We ran DFT-PBEsol on ScMnFeCoC in Pmmm and found that its N(E) within ~0.4 eV of EF is 0.904 states/eV per atom, its spin polarization P close to the Fermi level is -33.05 %, its maximum atom-resolved spin moment is 1.522 Bohr magnetons, its MAE (positive for easy axis) is -0.107 meV/atom, its uniaxial magnetocrystalline anisotropy constant Ku (positive for easy axis) is -1.552 MJ/m³ and its orbital moment of the most magnetic element is 0.031 Bohr magnetons.

When Sr3CaPd4P4 in Pmm2 is calculated with DFT (LDA), the N(E) within ~0.4 eV of EF is 0.468 states/eV per atom.

We ran DFT-PBEsol on HfZr3InBi in Amm2 and found that its N(E) within ~0.4 eV of EF is 0.875 states/eV per atom and its ΔE_mix vs. Cmmm Hf4InBi and Cmmm Zr4InBi is 1.730 meV/atom.

When Zr2Pd3Ag in P4mm is calculated with DFT-r2SCAN, the N(E) within ~0.4 eV of EF is 0.397 states/eV per atom and the highest Gamma-point phonon wavenumber of the calculated cell is 201.7 cm^-1.

When As_{In} in indium monotelluride (InTe) in Fm-3m (As doping level: 12.5%) is calculated with MN12-SX, the N(E) within ~0.4 eV of EF is 0.387 states/eV per atom.

When Pd substituting for Ni (site 1 of 2) in PtNi2Cu3Al6 in P4mm (1 in 8) is calculated with r2SCAN+rVV10, the N(E) within ~0.4 eV of EF is 0.243 states/eV per atom.

When Hf2TiN in Immm is calculated with DFT-PBEsol, the N(E) within ~0.4 eV of EF is 0.637 states/eV per atom.

We ran DFT-HSE06 on a neutral Y interstitial in YScRuAg in P4mm (32-atom cell) and found that its N(E) within ~0.4 eV of EF is 0.440 states/eV per atom.